GGA-PBEsol predicts that Mg$_3$Ca (space group Fm$\bar{3}$m) (lattice parameters set to Mg$_3$La values) has an EPC constant λ of 0.308 and a conduction-electron mean free path at 300 K of 11.04 nm.

r²SCAN predicts that Zr$_4$AgAl$_3$ (space group Pmmm) has an EPC constant λ of 0.529 and a conduction-electron mean free path at 300 K of 3.507 nm.